DFT results

Crystal & Space group & System & Functional & Remark & Result & experiment \\
\hline
CuO$_4$P & P2$_1$/c & treated as non-magnetic & hybrid DFT (HSE06) & - & theoretical direct gap E$_g$^dir 2.20 eV; crystallographic density D$_x$ 3.76 g/cc & - \\
YScAl2N4 & I-4m2 & - & optB86b-vdW & - & orientationally averaged effective hole mass (harmonic average) 0.442 m_e & - \\
BaGa$_2$Rh$_3$ & P6/mmm & - & DFT (r2SCAN) & - & SC gap 0.016 meV; superconducting London penetration depth 44 nm; ξ 6900 nm; phonon-enhanced Sommerfeld coefficient 7.6 mJ/(K² mol of formula units); sum of the spin-up and spin-down DOS at the Fermi energy 0.39 per eV per atom; ħΩ_p 5.2 eV & - \\
Ga$_2$RhSc$_8$ & C2/m & - & DFT (r2SCAN) & - & worst-axis ρ$_{0λ}$ 98.3 ×10⁻¹⁶ Ω m² & - \\
amorphous Ge28Te48Se24 & - & - & r2SCAN+rVV10 & a learned potential made the glass & high-frequency dielectric constant ε$_∞$ 12.1; static permittivity ε$_s$ 21.7 & - \\
MoO$_6$ScSn & P4$_2$nm & - & r2SCAN+U & - & CBM effective mass 7.00 m_e & - \\
As$_4$Au$_2$Sr & Fddd & - & r2SCAN+rVV10 & - & electric field gradient V$_{zz}$ at Sr -4.05 ×10²¹ V/m²; quadrupole asymmetry parameter for strontium 0.50; size of the Sr NMR quadrupolar coupling C$_Q$ 29.9 MHz; highest Sr NQR frequency 4.88 MHz; electric field gradient V$_{zz}$ at As -18.2 ×10²¹ V/m²; quadrupole asymmetry parameter for arsenic 0.46 & - \\
ZrHfO$_x$ glass (Zr:Hf = 90:10) & - & - & r2SCAN+rVV10 & a learned potential made the glass & minimum thermal conductivity κ$_{min}$ at 300 K from the Cahill model 1.1 W/m-K; high-temperature k$_{min}$ from the Cahill model 1.3 W/m-K; longitudinal wave velocity 5.94 km s⁻¹; shear wave velocity 3.06 km s⁻¹ & - \\
AgP$_3$Sn$_2$ & Cc & - & DFT (PBEsol) & - & formation energy from the elements 0.01 eV atom⁻¹ & - \\
Hf5In2Al & I4/mmm & - & DFT (r2SCAN) & metallic, and in good metals electrons carry most of the heat & Pugh ratio (K/G) 2.10; longitudinal elastic wave velocity (v$_l$) 3.93 km s⁻¹; speed of sound (transverse waves) 2.12 km s⁻¹; average sound velocity 2.37 km s⁻¹; Debye temperature (Θ$_D$) 256 K; minimum lattice thermal conductivity 0.60 W/m-K & - \\
MoO$_6$Sr$_2$W & P2$_1$/c & - & r2SCAN+U & without LO-TO splitting & highest Γ-point phonon frequency 813 cm^-1 & - \\
CCrV & P2$_1$/c & - & DFT (r2SCAN) & - & largest spin magnetic moment in an atom-centered sphere 1.39 μB & - \\
B$_6$Be$_{12}$Si & Pmm2 & wavelength: 633, thickness: 10 & DFT (PBEsol) & - & minimum ħω_p over polarizations 3.79 eV; second-largest principal plasma energy ħω_p as a fraction of the largest 0.97; energy width ΔE of the transparent range above the lowest plasmon resonance 0.00 eV; optical reflectivity at a wavelength of 633 nm 33 %; −ε$_1$/ε$_2$ at 633 nm 0.44; lightness L* 46 & - \\
Fe$_2$O$_3$Pr$_2$Te$_2$ & I4/mmm & (1 1 8) face & DFT (r2SCAN) & perhaps lowered by a distortion & γ$_{surf}$ 0.74 J m⁻² & - \\
Co$_2$Si(100) on top of MoSi$_2$(001) & - & - & r2SCAN+rVV10 & - & work of separation 5.11 J m⁻²; shortest distance across the interface 2.16 Å; work function difference (Co$_2$Si minus MoSi$_2$) -0.553 eV & - \\
CrB-type NiZr & - & - & BLYP & - & longitudinal wave velocity v$_l$ 4.95 km s⁻¹; shear wave velocity 2.20 km s⁻¹; Debye temperature (Θ$_D$) 281 K & Debye temperature = 270 K (CrB type) \\